Simulation summary

compound  space group  system  method  remark  result
KCuMnTe3  P21/m  -  r2SCAN+rVV10  -  nearest neighbours (Cu–Te) 2.60 Å; nearest neighbours (Mn–Te) 2.73 Å; nearest neighbours (K–Te) 3.48 Å
Hf3Se2  I4/mmm  -  RPA@r2SCAN  -  formation energy -1.01 eV per atom
PdAuSnSb  P3m1  -  OFR2  doubtful: it includes the strain energy of another functional's geometry  formation energy -0.30 eV per atom
monolayer MoSe2/VN(100) interface  -  -  r2SCAN+rVV10  -  unrelaxed work of separation 0.650 J/m²; spacing 2.907 Å; work function of the contact 3.787 eV; change of vacuum level on adding the sheet 0.392 eV
La2Zn6Ge3  P-62m  -  HSE06 + SOC  -  undoped Seebeck coefficient (a, 300 K) -37 μV/K; undoped Seebeck coefficient (a, 600 K) -46 μV/K; undoped Seebeck coefficient (a, 900 K) -34 μV/K; undoped Seebeck coefficient (c, 300 K) -32 μV/K; undoped Seebeck coefficient (c, 600 K) -41 μV/K; undoped Seebeck coefficient (c, 900 K) -37 μV/K
Ca2Zn6Ga  P-3m1  -  DFT (r2SCAN)  -  resistivity times mean free path along worst axis 15.6 ×10⁻¹⁶ Ω m²
S2I2O11  Pna21  -  r2SCAN+rVV10  -  electrons per atom (filled shells, S 3p) 1.3; band centre from the valence band top (filled shells, S 3p) -6.18 eV; electrons per atom (filled shells, I 5p) 2.2; band centre from the valence band top (filled shells, I 5p) -5.09 eV; electrons per atom (filled shells, O 2p) 4.8; band centre from the valence band top (filled shells, O 2p) -2.58 eV
NiTaO4  P2/c  calculated at 300 K  r2SCAN+U  -  cubic forces at classical thermal displacements percent of harmonic 15; four phonon percent of heat carrying phonons scattering 3; tunnelling percent of conductivity 4
Cd2Si2P3Bi  C2  -  evGW0@r2SCAN  -  computed band gap 1.10 eV
LaRh3P  I4mm  (112) face  DFT (r2SCAN)  -  surface energy 1.42 J/m²
Fr5AgO2Te  P4/mmm  -  r2SCAN+rVV10  -  electron mass (in the ab plane) 0.53 m_e; electron mass (along c) 0.33 m_e
Sr2AlTaO6  P4/mmm  -  DFT-PBEsol  without LO-TO splitting  highest zone-center phonon 776 cm⁻¹